DFT results

formula	symmetry	system	method	atomic volume [Å^3/atom]
SrN6	P21/m, No. 11	-	r2SCAN meta-GGA	14
CsMgI3	P63/mmc	-	r2SCAN meta-GGA	42
BaCaMg	I4mm, No. 107	-	r2SCAN+D3(BJ)-ATM	41
SrPdIO6	C2, No. 5	-	r2SCAN meta-GGA	14
Cu7Cd	Fm-3m, No. 225	-	r2SCAN meta-GGA	13
CuGaW2O6	R3, No. 146	under biaxial strain of -0.8% in the (0001) plane	HSE06 hybrid DFT	10
U2PdGa3	P6/mmm, No. 191	-	r2SCAN meta-GGA	21
Ru2AlSi	Fm-3m	-	rev-vdW-DF2	13